Computed values

formula & space group & method & remark & result \\
\hline
Zn$_{2}$Si & Fm$\bar{3}$m & OFR2 & - & conventional cell volume (12 atoms) 196.4 Å³ \\
Ni2GeSi & Pmn21 & PBE & - & conventional cell volume 103.8 Å³; number of formula units Z 2 \\
ZrGe$_{2}$O$_{6}$ & C2/m & HSE06 & - & conventional cell volume 195.3 Å³; number of atoms in the cell 18 \\
AuGaSeTe & Cc & HSE06 & doubtful: it relaxed to a cell whose proportions differ from the given one's by over 8% & conventional cell volume (16 atoms) 441.7 Å³; volume per atom 27.60 Å³ \\
C8H6Cl2N2 & Pca21 & r2SCAN+D3(BJ) & - & conventional cell volume (Z = 4) 794.8 Å³; volume per atom 11.04 Å³ \\
Te2Se & C2 & PBE+D3 & - & conventional cell volume 186.3 Å³; number of formula units Z 2; volume per atom 31.05 Å³ \\
Ba$_{4}$Sr$_{3}$O$_{2}$(O$_{2}$)$_{5}$ & C2/m & HSE06 & - & conventional cell volume (38 atoms) 644.1 Å³ \\
TiAgAl$_{6}$ & P4/mmm & HSE06 & - & conventional cell volume (Z = 1) 129.4 Å³ \\
Sc$_{2}$O$_{3}$ & C2/m & PBE0 & - & conventional cell volume 240.0 Å³; number of atoms in the cell 20; volume per atom 12.00 Å³ \\
PdNi$_{2}$ & P$\bar{3}$m1 & SevenNet-l3i5 (machine-learned potential) & - & conventional cell volume (Z = 1) 38.01 Å³; volume per atom 12.67 Å³ \\
delta-CsPbI3 & Pnma & r2SCAN-L & - & conventional cell volume (Z = 4) 924.6 Å³; volume per atom 46.23 Å³ \\
La$_{3}$PtAg$_{2}$ & Cmmm & r2SCAN & - & conventional cell volume 635.3 Å³; number of formula units Z 4 \\